{"formula": "Li8Sb2O9", "sg": "P-1, #2", "xc": "DFT-r2SCAN", "ΔHf [eV/atom]": -2.02}
{"formula": "SrRh4Sn2", "sg": "I4/mcm, #140", "xc": "DFT-PBE", "ΔHf [eV/atom]": -0.40}
{"formula": "Rb2MnBrCl4", "sg": "P4/mmm, #123", "xc": "r2SCAN+U+rVV10", "ΔHf [eV/atom]": -1.72}
{"formula": "Na3YI6", "sg": "R3, #146", "xc": "r2SCAN+rVV10", "ΔHf [eV/atom]": -1.51}
{"formula": "Be6O3N2", "sg": "R3m", "xc": "DFT-PBE", "ΔHf [eV/atom]": -1.93}
{"formula": "SiNI", "sg": "Pca21", "xc": "r2SCAN+rVV10", "ΔHf [eV/atom]": -0.86}
{"formula": "TiCrAs2", "sg": "P-3m1, #164", "xc": "DFT-r2SCAN", "ΔHf [eV/atom]": -0.73}
{"formula": "GaSiSe", "sg": "R-3m, #166", "xc": "r2SCAN+rVV10", "ΔHf [eV/atom]": -0.45}
{"formula": "BaSbS2F", "sg": "Pc, #7", "xc": "r2SCAN+rVV10", "ΔHf [eV/atom]": -1.99}
{"formula": "NaCuS2", "sg": "C2/m, #12", "xc": "DFT-HSE06", "ΔHf [eV/atom]": -0.51}
{"formula": "Sb2GaP2As", "sg": "I-4m2, #119", "xc": "PET-MAD-S 1.6 (machine-learned potential)", "ΔHf [eV/atom]": 0.20}
{"formula": "TmNi3BeB", "sg": "P6/mmm", "xc": "DFT-PBE", "ΔHf [eV/atom]": -0.54}